Calculated properties

LuInO3 (#161), fixed LuBiO3 cell
functional: HSE06
remark: doubtful
hole effective mass (harmonic mean over directions): 0.793 mₑ